First-principles data

Calculations on a neutral S vacancy (site 1 of 8) in NbW2SnS8 (P3m1) (36-atom cell, from the pure elements) with r2SCAN+rVV10 yield a formation energy of 4.05 eV. Calculations on V_Zn (q = 0) in TiRuZn (I4mm, #107) (27-atom supercell, elemental reference states) with PBEsol yield a formation energy of 2.27 eV. Calculations on Sc_Co (q = 0) in Sc4RuCo (I422, #97) (24-atom supercell, elemental reference states) with HSE06 (remark: doubtful: it includes the strain energy of another functional's geometry) yield a formation energy of 1.49 eV. With PET-OMat-S (machine-learned potential), we obtain for V_Co (q = 0) (site 1 of 2) in IrCo6Ni (P-6m2, #187) (24-atom supercell, elemental reference states) a formation energy of 1.76 eV. With r2SCAN+rVV10, we obtain for V_Te (q = 0) in InSiTe3 (P-31m, #162) (under tellurium-rich conditions) a formation energy of 1.77 eV. With HSE06, we obtain for S_Cu (q = 0) in BaCu3S3 (R-3, #148) (28-atom supercell, elemental reference states) (remark: doubtful: it includes the strain energy of another functional's geometry) a formation energy of 2.34 eV. Calculations on a neutral Fe vacancy in CaLaFeVO6 (Pc) (Fe-rich) with r2SCAN+U yield a formation energy of 2.55 eV. Calculations on a neutral Al-on-Ga antisite (site 1 of 2) in In4Ga2AlAs7 (R3m) (56-atom cell, from the pure elements) with HSE06 (remark: doubtful: it includes the strain energy of another functional's geometry) yield a formation energy of -0.33 eV. Calculations on H_i (q = 0) in Ti7Co3 (P63mc, #186) (supercell size: 40 atoms, chemical potential limit: Ti-rich) with LDA (remark: doubtful: it includes the strain energy of another functional's geometry) yield a formation energy of -0.67 eV. With r2SCAN, we obtain for a neutral Mo vacancy in VMoC (P3m1) (27-atom cell, from the pure elements) a formation energy of 3.50 eV. Calculations on V_Ru (q = 0) in MgRuSb (F-43m, #216) (under ruthenium-rich conditions) with r2SCAN+rVV10 yield a formation energy of -0.91 eV. With r2SCAN+D3(BJ), we obtain for Br_S (q = 0) in RbTaSBr4 (C2, #5) (28-atom supercell, elemental reference states) a formation energy of 0.13 eV.